Pb2Ni(PO4)2 (P21/c) / r2SCAN+U / electron density-of-states effective mass 3.4 mₑ / CB effective density of states at 300 K 1.5e+20 per cm³ / energy distance to the next-lowest conduction band with the same spin orientation 0.00 eV / effective hole mass 12 mₑ / density-of-states mass md* for holes 10 mₑ / Nv at 300 K 8e+20 per cm³